DFT results

With PBEsol, we obtain for rock-salt MgSe (Fm-3m) an optical absorption threshold at 10 per micron of 3.588 eV, a 589 nm reflectivity of 24.03 %, a real part of the complex refractive index at 589 nm of 2.923, an extinction coefficient at 589 nm of 0.001, a real part of the complex refractive index at 193 nm of 2.331 and an extinction coefficient at 193 nm of 2.124. Measurements on it find a refractive index of 2.44 (rock salt, at 589 nm).